Simulation summary

formula & symmetry & theory & result \\
\hline
La-Cu-In compound La4CuIn3 & #25 & PET-OMat-S (machine-learned potential) & cell volume (Z = 1) 248.4 Å³ \\
Ba-Mg-Pd-Cd compound BaMgPdCd & #8 & r2SCAN meta-GGA & cell volume V (8 atoms) 227.7 Å³ \\
B32 LiIn & - & PET-OMat-S (machine-learned potential) & conventional cell volume 327.8 Å³; number of atoms in the cell 16 \\
LuInSe2 & Cm & r2SCAN meta-GGA & volume of the unit cell 220.8 Å³; number of atoms in the cell 8 \\
TlAsS2 & P21/c & PBE0 & volume of the unit cell (Z = 8) 904.3 Å³; volume per atom 28.26 Å³ \\
zinc-blende MnSe & F-43m & r2SCAN meta-GGA & volume of the unit cell 199.3 Å³; number of atoms in the cell 8 \\
yttrium cobalt germanide YCoGe & #194 & MACE-MPA-0 (machine-learned potential) & conventional cell volume (Z = 2) 109.8 Å³ \\
LaCuSbO & #129 & MACE-MPA-0 (machine-learned potential) & unit cell volume (Z = 2) 163.7 Å³ \\
barium copper hafnium selenide Ba2Cu2HfSe5 & #12 & r2SCAN+rVV10 & volume of the conventional unit cell 491.8 Å³; number of atoms in the cell 20; volume per atom 24.59 Å³ \\
Rh3Mg2In & P4/mmm & PET-OMat-S (machine-learned potential) & volume of the conventional unit cell (6 atoms) 94.96 Å³ \\
gold antimonide Au5Sb & #155 & DFT-LDA & volume of the conventional unit cell (hexagonal axes) 322.5 Å³; number of formula units Z 3 \\
magnesium cadmium phosphide Mg3Cd3P4 & #111 & DFT (PBEsol) & unit-cell volume 221.4 Å³; number of atoms in the cell 10 \\